r2SCAN+rVV10 predicts that triclinic C15H10BF2N3O2 (space group P-1) has a hole effective mass mh* at 16° to the [1−10] axis of 2.8 m0 and a hole effective mass mh* at 16° to the [110] axis of 12 m0.
DFT-r2SCAN gives tetragonal Ca2CuP3Pt7 (space group I-4m2) a product of resistivity and electron mean free path along the least favourable axis of 77.3 ×10⁻¹⁶ Ω m².
r2SCAN+rVV10 gives tetragonal AsGa4Sb3 (space group I-42m) an atomic volume of 26.9 Å³ per atom.
DFT-r2SCAN gives monoclinic hafnium disulphide (space group P21/m) (temp. 300 K) a frequency ω at which the normalized cumulative κL of 100 nm grains reaches 50% of 71 cm-1 and a frequency ω at which the normalized cumulative κL of 100 nm grains reaches 90% of 235 cm-1.
N12-SX predicts that TlPbBr3 (space group Pnma) has a calculated band gap of 3.31 eV.
r2SCAN+U+rVV10 shifted to the HSE06 gap predicts that monoclinic Ce2NiF10·8H2O (space group P21/c) has a long-wavelength limit of the optical refractive index n∞ of 1.64, a high-frequency dielectric constant of 2.70, a RI at 589 nm of 1.71, a long-wavelength refractive-index anisotropy of 0.043, a birefringence (λ = 589 nm) of 0.087 and a lowest photon energy with direct absorption coefficient α_dir ≥ 1 μm⁻¹ of 2.34 eV.
DFT-r2SCAN predicts that Ba2Ti6O11N2 (space group Cm) has an energy above the convex hull of 17 meV atom⁻¹, a cohesive energy (E_coh) of 6.57 eV per atom and a crystallographic density Dx of 4.71 g cm⁻³.
SevenNet-0 (machine-learned potential) gives RbMg4Sb3 (space group P4/mmm) an enthalpy of formation of -0.46 eV per atom.
DFT-HSE06 predicts that rhombohedral Al3As6In4P (space group R3m) has a calculated band gap of 1.20 eV.
DFT-r2SCAN predicts that type-V clathrate Si (space group P63/mmc) has an energy above the convex hull of 85 meV atom⁻¹, a cohesive energy (E_coh) of 4.58 eV per atom and a crystallographic density Dx of 2.00 g cm⁻³. In experiments on Si (diamond, Fd-3m), the cohesive energy is 4.66 eV per atom (0 K). In experiments on Si (α), the density is 2.33 g/cm³ (298 K).
DFT-r2SCAN predicts that rhombohedral Cr8FeS16Zn3 (space group R3m) has an electric field gradient Vzz at Fe of 15.1 ×10²¹ V/m² and an asymmetry parameter of the electric field gradient at Fe of 0.00.
PET-OMat-S (machine-learned potential) gives RuCo2Ag (space group P3m1) a lowest optical-branch frequency at the BZ center (negative for an imaginary mode) of 62.79 cm-1.
DFT-r2SCAN gives HgTe (space group F-43m) (+3% uniaxial strain along [111]) a lowest optical-branch frequency at the BZ center (negative for an imaginary mode) of 94.68 cm-1, a κL perpendicular to c at 300 K of 1.125 W/m·K and a c-axis phonon thermal conductivity κph at T = 300 K of 1.228 W/m·K. In experiments on unstrained HgTe (F-43m), the thermal conductivity is 0.02 W/(cm K). In experiments on unstrained HgTe (sphalerite, F-43m), the thermal conductivity is 2 W/(m K) (300 K).
r2SCAN+rVV10 predicts that monoclinic Se4UZr (space group C2/m) has a U magnetic moment of 1.97 Bohr magnetons and a Zr magnetic moment of 0.04 Bohr magnetons.
dielectric-dependent PBE0 gives the amorphous Ge0.6B0.4O1.8–GaN interface (remark: a learned potential made the glass) a calculated band gap of the dielectric of 7.848 eV.
DFT-r2SCAN predicts that Y4TaN5 (space group I4/m) has a crystallographic density Dx of 7.46 g cm⁻³, a ΔE vs. competing phases of 74 meV atom⁻¹, a cohesive energy (E_coh) of 6.60 eV per atom and a DOS at EF of 0.23 per eV per atom.
rev-vdW-DF2 gives monoclinic Al8Ir3Pt2Rh3 (space group C2/m) (remark: doubtful: it includes the strain energy of another functional's geometry) a relative energy taking the Fmm2 atomic ordering with 57% unlike-species pairs as zero of -5.132 meV atom⁻¹.
DFT-r2SCAN predicts that cubic GaLiSi (space group F-43m) has a stiffness matrix element C11 of 126 GPa, a stiffness matrix element C12 of 37.0 GPa and a stiffness matrix element C44 of 64.4 GPa.
r2SCAN+SOC predicts that conduction electrons in orthorhombic Ag2GeS2Te (space group Imm2) (remark: The undoped crystal's own electrons and holes change the coefficient by 10 μV/K or more up to 10¹⁸ per cm³ at 600 K and up to 10¹⁹ at 900 K, and the second set's often at heavier doping and lower temperature too. Those values hang on the gap, and on giving electrons and holes the same relaxation time. r2SCAN usually makes a gap too narrow. HSE06 gives these bands a gap of 0.97 eV) has a (S²σ/τ)_max at T = 300 K subject to abs(S) ≥ 100 μV/K of 8.7 ×10¹⁰ W/(m K² s).
r2SCAN+rVV10 gives DyPo (space group Fm-3m) an average Bader volume of Dy of 19.5 Å3 and an average Bader volume of Po of 42.0 Å3.
r2SCAN+rVV10 gives hexagonal Se16VW7 (space group P-6m2) a crystallographic density Dx of 8.76 g cm⁻³, a ΔE vs. competing phases of 14 meV atom⁻¹, a cohesive energy (E_coh) of 5.09 eV per atom and a DOS at EF of 0.17 per eV per atom.
DFT-r2SCAN predicts that trigonal As2CaO6 (space group P-31m) has a mean atoms-in-molecules (AIM) charge on Ca of 1.69 e, a mean atoms-in-molecules (AIM) charge on As of 2.88 e and a mean atoms-in-molecules (AIM) charge on O of -1.24 e.
LDA (VWN) predicts that tetragonal HfRh (space group P4/mmm) (fixed TaRh cell) has an average DOS within approximately ±0.2 eV of the Fermi level of 0.861 states/eV per atom and a ⟨vF⟩ of 6.039 10⁵ m/s.
DFT-r2SCAN gives bandylite (BClCuH4O4) a stiffness matrix element C11 of 161 GPa, a stiffness matrix element C12 of 29.4 GPa, a stiffness matrix element C13 of 23.5 GPa, a stiffness matrix element C33 of 36.9 GPa, a stiffness matrix element C44 of 9.2 GPa and a stiffness matrix element C66 of 40.8 GPa.
PET-OMAD-S (machine-learned potential) gives zircon scandium vanadate an elastic Debye temperature θD of 501.4 K.
HSE06+SOC gives hole carriers in tetragonal KMgP (space group P4/nmm) a S at carrier concentration 1e+18 cm⁻³ and T = 300 K of 635 uV/K, a S at carrier concentration 1e+19 cm⁻³ and T = 300 K of 438 uV/K, a S at carrier concentration 1e+20 cm⁻³ and T = 300 K of 249 uV/K and a S at carrier concentration 1e+21 cm⁻³ and T = 300 K of 88 uV/K.
DFT-r2SCAN predicts that rhombohedral AgO12Pu3Rb2 (space group R-3m) has an abs(m_spin) on Pu (SOC) of 0.96 Bohr magnetons and a net μ_spin (SOC) of 0.96 μB per formula unit.
r2SCAN+D3(BJ) gives monoclinic C4H6N2Se3 (space group P21/c) (fixed C4H6N2S3 cell) an electron effective mass m* of 1.76 m0.
DFT-r2SCAN predicts that rhombohedral O12Sc6Ta (space group R-3) has an electric field gradient Vzz at Sc of -4.02 ×10²¹ V/m², an asymmetry parameter of the electric field gradient at Sc of 0.86, a Sc NQCC (absolute value) of 21.4 MHz, a highest pure quadrupole resonance frequency of scandium of 4.22 MHz, an electric field gradient Vzz at Ta of 20.3 ×10²¹ V/m² and an asymmetry parameter of the electric field gradient at Ta of 0.00.
DFT-r2SCAN gives CuAuSe2S2 (space group P21/m) an electric field gradient Vzz at Cu of -2.76 ×10²¹ V/m², an asymmetry parameter of the electric field gradient at Cu of 0.39, a Cu NQCC (absolute value) of 14.7 MHz, a highest pure quadrupole resonance frequency of copper of 7.54 MHz, an electric field gradient Vzz at Se of 45.6 ×10²¹ V/m² and an asymmetry parameter of the electric field gradient at Se of 0.82.
PET-MAD-S 1.6 (machine-learned potential) gives monoclinic Au4BaSn4Sr3 (space group C2/m) (remark: doubtful: it relaxed to a cell whose proportions differ from the given one's by over 8%) a VRH shear modulus G of 22.97 GPa, an isotropic Young's modulus in the Voigt–Reuss–Hill (VRH) scheme of 59.02 GPa, a maximum zone-centre vibrational frequency of the computational cell of 160.6 cm-1, a mixing enthalpy with respect to P63/mmc BaAuSn and P63/mmc SrAuSn of 3.922 meV atom⁻¹, a VRH Poisson's ratio of 0.285 and a longitudinal wave velocity of the polycrystalline aggregate of 3.124 km/s.
DFT-r2SCAN predicts that ZnNbF6 (space group Pnma) has a crystallographic density Dx of 4.88 g cm⁻³, a ΔE vs. competing phases of 34 meV atom⁻¹ and a cohesive energy (E_coh) of 4.63 eV per atom.